Calculated properties

Li₃Co₂NiO₆ [C2/m]
functional: HSE06
remark: another spin order may be lower
magnetic moment: 1.00 μB/formula unit

FeIr₈ [I4/mmm]
functional: TM
magnetic moment: 1.68 μB per formula unit

Sr2Rh2Cu [Immm]
functional: r2SCAN
magnetic moment: 0.00 μB per formula unit

Cu5SbSiS7 [P1]
functional: r2SCAN
total spin moment: 0.00 μB/formula unit

PdCu₅AlAs₂ [R3m]
functional: r2SCAN
total spin moment: 0.00 μB/formula unit

K2RuCl4F2 [C2/m]
functional: r2SCAN
magnetic moment per formula unit: 0.00 μB

MgMo₃Se₄ [P1]
functional: r2SCAN
magnetic moment per formula unit: 0.00 μB

Sr₅Pb₃ [I4/mcm]
functional: r2SCAN
total spin moment per formula unit: 0.00 μB